Calculations on CH3KO4S [P21/c] with r²SCAN+rVV10 yield a shear modulus of 11.5 GPa, a Young's modulus of 29.4 GPa, a Poisson ratio of 0.28, a density of 2.21 g/cm³, a hydrostatic bulk modulus of 21.7 GPa and a universal anisotropy index of 0.45.

With DFT (r2SCAN), we obtain for pyrochlore calcium pyroniobate a shear modulus of 101 GPa, a Young's modulus of 248 GPa, a Poisson ratio of 0.23, a density of 4.42 g/cm³, a hydrostatic bulk modulus of 155 GPa and a universal anisotropy index of 0.05. As measured, Ca2Nb2O7 (phase not stated) has a density of 4.39 g/cm³.

With DFT (r2SCAN), we obtain for Eu3Ni6Si2 [Im-3m] a shear modulus of 53.0 GPa, a Young's modulus of 135 GPa, a Poisson ratio of 0.27, a density of 8.30 g/cm³, a hydrostatic bulk modulus of 97.3 GPa and a universal anisotropy index of 0.52.

With DFT (r2SCAN), we obtain for GaAl3O6 [P-1, triclinic] a shear modulus of 104 GPa, a Young's modulus of 266 GPa, a Poisson ratio of 0.28, a density of 4.27 g/cm³, a hydrostatic bulk modulus of 198 GPa and a universal anisotropy index of 0.80.

With r²SCAN+U, we obtain for BaCaVF7 [P2_1/c, monoclinic] a shear modulus of 23.5 GPa, a Young's modulus of 62.0 GPa, a Poisson ratio of 0.32, a density of 4.20 g/cm³, a hydrostatic bulk modulus of 56.4 GPa and a universal anisotropy index of 0.91.

Calculations on Ba12RhPt5 [C2/m, monoclinic] with r²SCAN+rVV10 yield a shear modulus of 6.4 GPa, a Young's modulus of 17.0 GPa, a Poisson ratio of 0.32, a density of 5.74 g/cm³, a hydrostatic bulk modulus of 14.0 GPa and a universal anisotropy index of 2.9.

Calculations on Cs2N2F [C2/m, monoclinic] with r²SCAN+rVV10 yield a shear modulus of 10.1 GPa, a Young's modulus of 26.3 GPa, a Poisson ratio of 0.30, a density of 4.14 g/cm³, a hydrostatic bulk modulus of 21.5 GPa and a universal anisotropy index of 3.8.

Calculations on La3IrIn3Sn2 [P-62m, hexagonal] with DFT (r2SCAN) yield a shear modulus of 43.7 GPa, a Young's modulus of 108 GPa, a Poisson ratio of 0.24, a density of 8.19 g/cm³, a hydrostatic bulk modulus of 69.0 GPa and a universal anisotropy index of 0.24.

Calculations on CaPd2In7 [I4/mmm, tetragonal] with DFT (r2SCAN) yield a shear modulus of 30.1 GPa, a Young's modulus of 78.2 GPa, a Poisson ratio of 0.30, a density of 7.57 g/cm³, a hydrostatic bulk modulus of 65.0 GPa and a universal anisotropy index of 0.14.

With DFT (r2SCAN), we obtain for stringhamite (CaCuSiO4·H2O) a shear modulus of 48.6 GPa, a Young's modulus of 125 GPa, a Poisson ratio of 0.28, a density of 3.38 g/cm³, a hydrostatic bulk modulus of 94.1 GPa and a universal anisotropy index of 0.39. Measurements on it find a density of 3.359 g/cm³ (stringhamite, calculated from unit cell, X-ray).

With DFT (r2SCAN), we obtain for Ca2CrRe2O12 [Pba2, orthorhombic] a shear modulus of 20 GPa and a Young's modulus of 50 GPa.

With r²SCAN+rVV10, we obtain for MnIn31As31Se [R3m, rhombohedral] a shear modulus of 28 GPa and a Young's modulus of 72 GPa.

With DFT (r2SCAN), we obtain for 2H-LiNbS2 [P6_3/mmc, hexagonal] a shear modulus of 61.5 GPa, a Young's modulus of 149 GPa, a Poisson ratio of 0.21, a density of 4.29 g/cm³, a hydrostatic bulk modulus of 84.5 GPa and a universal anisotropy index of 0.27.

With DFT (r2SCAN), we obtain for MnFe3Si4 [R3, rhombohedral] a shear modulus of 115 GPa and a Young's modulus of 292 GPa.

With DFT (r2SCAN), we obtain for Ca2CoGa4Ge2 [I4/mmm, tetragonal] a shear modulus of 40.7 GPa, a Young's modulus of 103 GPa, a Poisson ratio of 0.26, a density of 5.49 g/cm³, a hydrostatic bulk modulus of 70.5 GPa and a universal anisotropy index of 0.11.

With DFT (r2SCAN), we obtain for SrNi2Zn [R-3m, rhombohedral] a shear modulus of 31.3 GPa, a Young's modulus of 81.7 GPa, a Poisson ratio of 0.31, a density of 5.83 g/cm³, a hydrostatic bulk modulus of 66.5 GPa and a universal anisotropy index of 3.1.

With DFT (r2SCAN), we obtain for MgAu4Zn5 [C2/m, monoclinic] a shear modulus of 22.6 GPa, a Young's modulus of 63.3 GPa, a Poisson ratio of 0.40, a density of 11.8 g/cm³, a hydrostatic bulk modulus of 106 GPa and a universal anisotropy index of 3.4.

With DFT (r2SCAN), we obtain for clinohedrite (CaZnSiO4·H2O) a shear modulus of 46.5 GPa, a Young's modulus of 120 GPa, a Poisson ratio of 0.29, a density of 3.35 g/cm³, a hydrostatic bulk modulus of 95.2 GPa and a universal anisotropy index of 0.27. In the lab, CaZnSiO4·H2O (Cc) shows a density of 3.33 g/cm³ (clinohedrite).

With DFT (r2SCAN), we obtain for Fe4Co3Si [R-3m] a shear modulus of 114 GPa and a Young's modulus of 287 GPa.

Calculations on double perovskite strontium aluminum tantalate with DFT (r2SCAN) yield a shear modulus of 120 GPa and a Young's modulus of 297 GPa.

Calculations on Ti4ZnGeN2 [P-6m2, hexagonal] with DFT (r2SCAN) yield a shear modulus of 103 GPa, a Young's modulus of 257 GPa, a Poisson ratio of 0.24, a density of 5.76 g/cm³, a hydrostatic bulk modulus of 165 GPa and a universal anisotropy index of 0.02.

Calculations on CrRh2Se4 [C2/m, monoclinic] with DFT (r2SCAN) yield a shear modulus of 40.0 GPa, a Young's modulus of 102 GPa, a Poisson ratio of 0.28, a density of 7.06 g/cm³, a hydrostatic bulk modulus of 73.9 GPa and a universal anisotropy index of 0.49.

With DFT (PBEsol), we obtain for Ti2ZnIn [P4/mmm, tetragonal] a shear modulus of 54 GPa and a Young's modulus of 141 GPa.

Calculations on Mn2RhPd9 [P4/mmm, tetragonal] with DFT (r2SCAN) yield a shear modulus of 66.8 GPa, a Young's modulus of 178 GPa, a Poisson ratio of 0.33, a density of 10.9 g/cm³, a hydrostatic bulk modulus of 174 GPa and a universal anisotropy index of 0.81.